Cs₃BAs₂ (space group C2/c, No. 15) / r²SCAN+rVV10 / conventional cell volume 919.4 Å³ / number of formula units Z 4
Sr2HfZrO6 (space group I4/m) / DFT-PBE / cell volume 282.4 Å³ / number of atoms in the cell 20 / volume per atom 14.12 Å³
V₂MnGa (space group Ama2, No. 40) / MACE-MPA-0 (machine-learned potential) / unit cell volume 208.9 Å³ / number of formula units Z 4 / volume per atom 13.06 Å³
Sr₅PtHg₂ (space group Fmmm, No. 69) / DFT-r2SCAN / volume of the unit cell (Z = 8) 2226 Å³
CaZnGe (space group F4̄3m, No. 216) / DFT-PBEsol / cell volume (Z = 4) 253.3 Å³
Y₂Sc₂Cu₄O₄TeSe₃ (space group I4mm, No. 107) / DFT-r2SCAN / volume of the unit cell (Z = 2) 517.4 Å³
Nb₂AlN (space group R3̄m, No. 166) / DFT-r2SCAN / unit cell volume (hexagonal axes, Z = 3) 169.7 Å³
SiSe2 (space group Pa-3) / DFT (LDA) / conventional cell volume (12 atoms) 226.4 Å³